Computed values

According to DFT-PBE, orthorhombic VMnB4 [Pmmm, no. 47] has a conventional cell volume of 46.49 Å³, a number of atoms in the cell of 6 and a volume per atom of 7.749 Å³.
At the DFT (r2SCAN) level, hexagonal tungsten trioxide (WO3) [P6mm, no. 183] shows a unit cell volume (12 atoms) of 182.2 Å³ and a volume per atom of 15.18 Å³.
According to DFT (r2SCAN), tetragonal HfZrIr2As2 [P-4m2, no. 115] has a unit-cell volume of 114.1 Å³ and a number of atoms in the cell of 6.
According to DFT (r2SCAN), tetragonal BaAuSnGe2 [I4mm, no. 107] has a unit cell volume of 247.9 Å³ and a number of atoms in the cell of 10.
According to r2SCAN+rVV10, orthorhombic TaMoAuPt [Pmmm, no. 47] has a volume of the unit cell of 64.21 Å³ and a number of formula units Z of 1.
According to rev-vdW-DF2, MgSn2GeO4 [Cm] has a unit-cell volume (16 atoms) of 244.3 Å³.
At the DFT (r2SCAN) level, cubic LiAg2AlF6 [Fm-3m, no. 225] shows a conventional cell volume of 441.1 Å³ and a number of formula units Z of 4.
According to DFT (r2SCAN), YCu3S3 [R-3] has a volume of the conventional unit cell (hexagonal axes) of 734.2 Å³ and a number of atoms in the cell of 42.
According to DFT (r2SCAN), Y4Mg3Cd [P4/mmm] has a unit cell volume (8 atoms) of 218.6 Å³ and a volume per atom of 27.33 Å³.
At the r2SCAN+U level, rhombohedral La2CuNiO6 [R-3, no. 148] shows a conventional cell volume (hexagonal axes, Z = 3) of 343.2 Å³.
According to DFT (r2SCAN), trigonal KSn2H [P3m1, no. 156] has a unit cell volume (4 atoms) of 114.7 Å³ and a volume per atom of 28.68 Å³.
At the DFT (r2SCAN) level, Hf4AsN4Te [Pmmm] shows a unit cell volume of 184.7 Å³ and a number of atoms in the cell of 10.
At the DFT (r2SCAN) level, trigonal Hf3Nb3C4 [P3m1, no. 156] shows a unit cell volume of 142.5 Å³ and a number of formula units Z of 1.
According to MACE-MPA-0 (machine-learned potential), CdZnO2 [Pmmn] has a cell volume (8 atoms) of 95.02 Å³.
According to DFT-PBEsol, tetragonal TaVO5 [I4mm, no. 107] has a volume of the unit cell of 237.7 Å³ and a number of atoms in the cell of 14.
According to WC, tetragonal potassium pentafluoroaluminate (K2AlF5) [P4/mmm, no. 123] has a volume of the conventional unit cell of 130.5 Å³ and a number of atoms in the cell of 8.
At the PET-MAD-S 1.6 (machine-learned potential) level, trigonal Hg2SSe [P3m1, no. 156] shows a volume of the conventional unit cell of 111.8 Å³ and a number of formula units Z of 1.
At the DFT-PBEsol level, PdTe2 [Pa-3] shows a conventional cell volume (Z = 4) of 282.8 Å³.
At the DFT (LDA) level, orthorhombic Ba2SrMgS4 [Cmmm, no. 65] shows a unit-cell volume (Z = 2) of 431.0 Å³ and a volume per atom of 26.94 Å³.
At the r2SCAN+rVV10 level, Sn4As2Se [Cmcm] shows a cell volume V (Z = 8) of 1434 Å³.
According to DFT (r2SCAN), triclinic AgPd(IO3)3 [P-1, no. 2] has a unit cell volume of 441.3 Å³, a number of atoms in the cell of 28 and a volume per atom of 15.76 Å³.
According to rVV10, monoclinic As4Se3Te3 [Cm, no. 8] has a cell volume (20 atoms) of 542.2 Å³ and a volume per atom of 27.11 Å³.
At the DFT (r2SCAN) level, DyPdSb [P63mc] shows a volume of the conventional unit cell of 134.4 Å³, a number of atoms in the cell of 6 and a volume per atom of 22.40 Å³.
At the DFT-PBEsol level, monoclinic Sr2YBiO6 [C2/m, no. 12] shows a cell volume V (20 atoms) of 295.1 Å³ and a volume per atom of 14.75 Å³.
According to DFT (r2SCAN), tetragonal Na2MnP [P4/nmm, no. 129] has a conventional cell volume of 183.0 Å³ and a number of formula units Z of 2.
According to BEEF-vdW, orthorhombic Cd3Hg2Te5 [Imm2, no. 44] has a unit cell volume of 754.0 Å³ and a number of atoms in the cell of 20.
At the DFT-PBEsol level, tetragonal SnTiO4 [I4_1/amd, no. 141] shows a unit cell volume (Z = 4) of 290.7 Å³.
According to PBE+D3, cubic LiMg2Zn [Fm-3m, no. 225] has a volume of the unit cell of 279.9 Å³ and a number of formula units Z of 4.
At the r2SCAN+rVV10 level, monoclinic Zr5Pt2Cu3In3Sn2 [C2, no. 5] shows a volume of the unit cell of 613.5 Å³ and a number of atoms in the cell of 30.
At the DFT-PBEsol level, hexagonal close-packed lithium shows a volume of the conventional unit cell (2 atoms) of 40.42 Å³.
At the PBE+D3(BJ) level, orthorhombic CaAg [Cmcm, no. 63] shows a volume of the unit cell of 206.0 Å³, a number of formula units Z of 4 and a volume per atom of 25.75 Å³.
According to PET-OMAD-S (machine-learned potential), CsCl-type CsI [Pm-3m] has a unit cell volume (2 atoms) of 91.25 Å³.